Computed values

Within r²SCAN+U, a random alloy of Ni0.75Mg0.25O (Fm-3m) is found to have a ΔH_f of -1.69 eV/atom.

Within r²SCAN, Y2ScFe9 (R-3m, #166) is found to have a smallest iron–iron separation d_min of 2.43 Å, a minimum Sc–Fe interatomic distance of 2.96 Å and a minimum Y–Fe interatomic distance of 2.96 Å.

Within r²SCAN, La3IrGa3Ge2 (P-62m) is found to have a size of the Ga NMR quadrupolar coupling C_Q of 41.5 MHz, a highest Ga NQR frequency of 20.9 MHz, an electric field gradient (EFG) V_zz at germanium nuclei of -15.4 ×10²¹ V/m², a Ge quadrupolar asymmetry parameter η_Q of 0.00, a size of the Ge NMR quadrupolar coupling C_Q of 72.9 MHz and a highest Ge NQR frequency of 12.2 MHz.

NaGdCoWO6 (P21) was studied in r²SCAN+U and HSE06, where its elastic modulus c44 equals 69.5 GPa, its elastic modulus c55 equals 65.4 GPa, its elastic modulus c66 equals 64.7 GPa, its elastic modulus c15 equals 4.9 GPa, its elastic modulus c25 equals -2.5 GPa and its elastic modulus c35 equals 9.2 GPa.

Y6Au5 (Immm) was studied in r²SCAN, where its ε_2^inter(3 eV) equals 4.5 and its ε_2^inter(5 eV) equals 7.0.

RbNa2YCl6 (R3) was studied in PBEsol (remark: without LO-TO splitting), where its highest optical phonon frequency at Γ equals 263 cm-1.

Within SCAN+rVV10, Ba2GeTe2F2 (P-4m2, #115) is found to have a volume of 28.7 Å³/atom.

MnCo4 (I4/m) was studied in r²SCAN, where its ρλ product along the least favorable axis equals 12.0 ×10⁻¹⁶ Ω m² and its degree of spin polarization of the current equals 63 %.

Within HSE06, B14Se5 (Cmcm, #63) is found to have a theoretical band-gap energy of 2.86 eV.

In3AlGaP2As3 (Pm, #6) was studied in PBEsol (remark: doubtful: the gap is so narrow that the bands may be inverted), where its hole conductivity effective mass (directional harmonic mean) equals 0.070 m₀.

Y5Si3 on Ge(001) was studied in r²SCAN, where its interface energy per unit area equals -0.557 J m⁻².

Within r²SCAN, Cu2Ru2O5 (P1, #1) is found to have a largest site-resolved magnetic moment of 0.99 Bohr magnetons, a μ_0M_s of 0.02 T and a magnitude of the spin polarisation P at the Fermi energy of 1 %.

Mg4InPSe4 (Cmc2_1, #36) was studied in r²SCAN+rVV10, where its calculated density equals 3.56 g/cm3, its energy relative to the most stable decomposition products equals 63 meV/atom and its atomization energy per atom equals 3.61 eV/atom.

Within r²SCAN, HfTiP (Pnma, #62) (remark: the magnetic order is undecided) is found to have a largest site-resolved magnetic moment of 0.13 Bohr magnetons, a μ_0M_s of 0.05 T, a magnitude of the spin polarisation P at the Fermi energy of 36 % and an E(lowest non-FM order) − E(FM) of 0.0 meV per magnetic atom.

KEuPS4 (Pnma, #62) was studied in r²SCAN+rVV10, where its mean K Bader volume equals 22.0 Å³, its mean Eu Bader volume equals 19.8 Å³, its mean P Bader volume equals 9.8 Å³ and its mean S Bader volume equals 30.9 Å³.

tin(100) on strontium oxide (001) was studied in r²SCAN+rVV10 (remark: this method failed a lab check: a work of adhesion's change between two substrates), where its interface separation energy equals 0.670 J m⁻², its work of adhesion (limited to the metal's work of cohesion) equals 0.672 J m⁻² and its contact angle equals 82.5 degrees.

Within r²SCAN+rVV10, Nb3Se5Cl7(001) surface (P2_1/m, #11) (Se-terminated, with Nb, 2 Cl, 2 Cl and Cl beneath) is found to have a surface relaxation Δz of the outer Se atoms (relative to the slab center, outward positive) of 0.02 Å.

GdNiAl4 (Cmcm, #63) was studied in PBEsol, where its Drude plasma frequency for carriers of each spin separately equals 2.7 eV, its density of states at the Fermi level per spin equals 0.20 per eV per atom, its EPC constant λ (each spin) equals 0.28 and its transport e-ph coupling strength for each spin direction equals 0.28.

a zirconium disilicide (010) (Cmcm)/Ca4Sb2O(001) (I4/mmm) junction was studied in r²SCAN+rVV10, where its shortest nearest-neighbour distance across the interface equals 2.92 Å and its interface dipole potential equals 1.38 eV.

Ca2CoIr2 (Immm) was studied in r²SCAN, where its elastic modulus c44 equals 29.0 GPa, its elastic modulus c55 equals 29.3 GPa and its elastic modulus c66 equals 61.6 GPa.

Within r²SCAN+U, MgNbMoO6 (P4_2nm, #102) is found to have a dE_g/dP of -9.1 meV/GPa, a theoretical bandgap volume deformation potential α_V of 1.72 eV, a theoretical a_V (lowest direct gap) of 1.59 eV, a normalized volume derivative of the magnetic moment, (V/M)(dM/dV) of 0.43 and a B of 190 GPa.

CsMgAs (P4/nmm) was studied in r²SCAN+rVV10, where its ΔH_f equals -0.86 eV/atom.

C8H18Cd2Cl4N2O6 (P2_1/c, #14) was studied in r²SCAN+rVV10, where its distance to the convex hull equals 119 meV/atom, its atomization energy per atom equals 4.14 eV/atom and its calculated density equals 2.42 g/cm3.

BaSrZn2Ga2 (P-3m1, #164) was studied in r²SCAN, where its mean Ba Bader volume equals 29.8 Å³, its mean Sr Bader volume equals 20.1 Å³, its mean Zn Bader volume equals 24.9 Å³ and its mean Ga Bader volume equals 30.4 Å³.